Simulation summary

Q: What does r2SCAN+rVV10 give for BeKAs in P63/mmc?
A: The wavenumber of the lowest optical phonon at the Γ point is 65 1/cm and the frequency of the highest optical mode at the Γ point (LO–TO splitting included) is 585 1/cm.